DFT results

When BaCdF$_4$ in Cmc2$_1$ is calculated with r²SCAN, the energy of formation is -3.31 eV per atom.

When Pd$_3$Au in I4/mmm is calculated with r²SCAN, the resistivity times mean free path along worst axis is 11.1 ×10⁻¹⁶ Ω m² and the spin polarisation of current is 1 %.

We ran HSE06 on La on Hf's site next to Sn on Hf's site in monoclinic HfO2 in P21/c (remark: shallow levels aren't counted) and found that its highest stable charge is 2 e and its lowest stable charge is -3 e.

We ran r²SCAN on TiBi$_2$ in Pnma (keeping the HfBi$_2$ lattice) and found that its mean distance to the nearest neighbour is 3.043 Å and its mean distance from the Ti site to its 9 nearest neighbours is 3.152 Å.

We ran r2SCAN+rVV10 on RbNaHg2Sb2 in P-3m1 and found that its calculated band gap is 0.00 eV.

When HgGeSe(010) surface in Pmn2$_1$ (Ge-terminated, with Se beneath, from the bulk band edges) is calculated with HSE06, the surface ionization energy is 4.88 eV.

When TlCu$_2$IBr$_2$ in P2$_1$/m is calculated with r2SCAN+rVV10, the hole mass (at 12° from c) is 1.9 m_e, the hole mass (along b) is 2.6 m_e and the hole mass (at 12° from the normal to the bc plane) is 5.9 m_e.

When C$_{20}$H$_{36}$N$_4$O$_{10}$ in P-1 is calculated with r2SCAN+rVV10, the bulk over shear modulus is 2.25, the longitudinal sound speed is 4.68 km/s, the transverse sound speed is 2.48 km/s, the mean sound speed is 2.77 km/s, the Debye temperature is 408 K and the minimum lattice thermal conductivity is 1.3 W/(m K).

We ran HSE06 on SrLaRu in Cmcm and found that its calculated band gap is 0.00 eV.

When the F$_{O}$ defect in Sr$_2$CaWO$_6$ in P2$_1$/c (lattice site 4e (0.27, 0.73, 0.45), growth environment where the defect forms most readily) is calculated with r2SCAN with HSE06 band edges (remark: further charges may be stable), the formation energy with Fermi level at valence band top (charge +1) is -3.02 eV and the formation energy with Fermi level at valence band top (charge 0) is 0.72 eV.

We ran r2SCAN+rVV10 shifted to the HSE06 gap on C$_{11}$H$_{12}$Br$_2$N$_2$Pd in P-1 and found that its refractive index at long wavelengths is 1.92, its electronic permittivity is 3.68, its refractive index at 589 nm is 2.01, its birefringence at long wavelengths is 0.305, its birefringence at 589 nm is 0.371 and its onset of direct absorption at 1 per μm is 2.69 eV.

When Ca$_2$InSnN in P4/mmm is calculated with r²SCAN (remark: metallic, and in good metals electrons carry most of the heat), the bulk over shear modulus is 1.45, the longitudinal sound speed is 4.98 km/s, the transverse sound speed is 2.99 km/s, the mean sound speed is 3.30 km/s, the Debye temperature is 352 K and the minimum lattice thermal conductivity is 0.78 W/(m K).

When Tl$_2$Y$_2$PaS$_6$ in C2/m is calculated with r2SCAN+rVV10, the mean electron mass is 2.60 electron masses.

When Fr2KV3F12 in R-3 is calculated with r2SCAN+U, the energy above hull is 0.0 meV/atom, the density is 4.62 g/cm³ and the formation energy with spin-orbit coupling is -3.214 eV/atom.

We ran r²SCAN on Eu$_3$GaO$_6$ in Cmc2$_1$ (for T = 300 K) and found that its lattice thermal conductivity within one 100 nm grain (a) is 3.0 W/(m K), its lattice thermal conductivity within one 100 nm grain (b) is 2.7 W/(m K) and its lattice thermal conductivity within one 100 nm grain (c) is 4.0 W/(m K).

When Al on Si's site next to interstitial O in β-Si3N4 in P63/m is calculated with HSE06, the transition level above valence band (+1/0) is 0.06 eV, the transition level below conduction band (+1/0) is 5.71 eV, the transition level above valence band (0/-1) is 0.71 eV and the transition level below conduction band (0/-1) is 5.06 eV.